First-principles data

Crystal; Symmetry; System; Functional; Defect formation enthalpy ΔHf [eV]
Al₈Hf₃Sc; P3m1; neutral vacant aluminum site (Va_Al) (site 3 of 4), 36-atom supercell, referenced to the pure elements; MACE-MPA-0 (machine-learned potential); 1.55
hcp Ru; P6₃/mmc; neutral ruthenium vacancy (Va_Ru), Ru-rich growth conditions; DFT (r2SCAN); 2.82